Q: What does r²SCAN+rVV10 give for BaCeAgSe₂S (Cmcm, No. 63)?
A: The distance between the nearest silver and sulfur atoms is 2.59 Å, the distance between the nearest silver and selenium atoms is 2.62 Å, the distance between the nearest cerium and sulfur atoms is 2.87 Å and the distance between the nearest barium and sulfur atoms is 3.17 Å.

Task: estimate the r²SCAN+U result for quadruple perovskite HoCu₃Mn₄O₁₂.
Answer: asymmetry parameter of the electric field gradient at Mn 0.00, Mn quadrupolar coupling constant C_Q (absolute value) 10.7 MHz, highest-frequency Mn NQR line 3.22 MHz, V_zz(O) -7.88 ×10²¹ V/m², asymmetry parameter of the electric field gradient at O 0.88 and O quadrupolar coupling constant C_Q (absolute value) 4.88 MHz

Q: What does r²SCAN+rVV10 with HSE06 band edges give for rhombohedral LaAlO₃ (112̄0) with a cubic GaSb (110) overlayer?
A: The E_v(GaSb) - E_v(LaAlO₃) is 3.86 eV and the E_c(GaSb) - E_c(LaAlO₃) is -0.77 eV.

Task: estimate the r²SCAN+rVV10 shifted to the HSE06 gap result for Np₂OF₈ (Immm, No. 71).
Answer: refractive index n_a at 589 nm 1.52, index of refraction along b at a wavelength of 589 nm 1.63 and RI at 589 nm (along c) 1.80

Task: estimate the DFT-r2SCAN result for NaGeNbO₅ (P2₁/c, No. 14) (T/K = 600).
Answer: 50% thermal conductivity accumulation frequency 59 cm-1 and 90% thermal conductivity accumulation frequency 395 cm-1

Task: estimate the DFT-r2SCAN result for AuSbO₄ (Cc, No. 9) (T/K = 300).
Answer: cubic anharmonicity of the forces at classical thermal amplitudes as a percentage of the harmonic term 14, 100 × τ_4ph⁻¹/τ_total⁻¹ for heat-carrying modes 17 and wave-like tunneling share of κ_L in percent 2

Q: What does DD-RSH-CAM give for N replacing O (N(O)) in SrZr₄(AsO₄)₆ (R3̄, No. 148) (18f site, fractional coordinates 0.01, 0.18, 0.09)?
A: The ε(0/+1) − E_v is 3.37 eV, the donor ionization energy (0/+1) is 5.61 eV, the acceptor ionization energy (-1/0) is 4.74 eV and the E_c − ε(-1/0) is 4.24 eV.

Task: estimate the DFT-r2SCAN result for cobalt sulfoantimonide (CoSbS) (Pca2₁, No. 29).
Answer: number of 3p electrons per sulfur atom in filled states 4.5 and occupied S 3p band centre relative to the VBM -4.08 eV

Task: estimate the DFT-r2SCAN result for Ag₂CuF₅ (Pbam, No. 55).
Answer: net magnetic moment μ 0.25 Bohr magnetons per atom

Q: What does DFT-HSE06 give for Tl on Si's site in amorphous Si3N4 (mean over sites) (remark: this method failed its lab check in oxides; a learned potential made the glass)?
A: The ε(-2/-1) − E_v is 3.31 eV, the E_c − ε(-2/-1) is 0.90 eV, the ε(-3/-2) − E_v is 2.84 eV, the E_c − ε(-3/-2) is 1.37 eV, the ε(-3/-1) − E_v is 3.08 eV and the E_c − ε(-3/-1) is 1.13 eV.

Q: What does r²SCAN+rVV10 give for K₃La₂PuS₆ (C2/m, No. 12)?
A: The μ_0M_s is 0.17 T.

Q: What does DFT-r2SCAN give for iron monosilicide (FeSi) (Pm3̄m, No. 221) (under biaxial strain of +3% in the (001) plane)?
A: The lowest zone-centre optic mode frequency (negative when imaginary) is 299.3 cm-1.

Q: What does DFT-r2SCAN give for pyrite-type platinum diphosphide (Pa3̄, No. 205)?
A: The modulus of rigidity is 133 GPa and the elastic modulus (E) is 324 GPa.

Q: What does RPA@r²SCAN give for rutile vanadium(IV) oxide?
A: The ΔH_f is -2.44 eV atom⁻¹.
As measured, it has a formation enthalpy of -713 kJ/mol (tetragonal).

Task: estimate the DFT-r2SCAN result for PtCu₂Au (Fm3̄m, No. 225).
Answer: imaginary part of the interband dielectric function at 0.5 eV 67, imaginary part of the interband dielectric function at 0.75 eV 33, imaginary part of the interband dielectric function at 1 eV 20, imaginary part of the interband dielectric function at 1.25 eV 21, imaginary part of the interband dielectric function at 1.5 eV 19 and imaginary part of the interband dielectric function at 2 eV 14

Task: estimate the r²SCAN shifted to the HSE06 gap result for Cs4YAc3O8 (R-3m).
Answer: photon energy hν at the 1 per micron onset of direct absorption 4.03 eV, computed blueshift of the absorption onset from the bandgap 0.49 eV, photon energy hν at the 10 per micron onset of direct absorption 5.42 eV, α_direct at λ = 589 nm 0.00 per μm and ideal solar cell efficiency for a 0.5 μm thick absorber with direct absorption only 0.2 %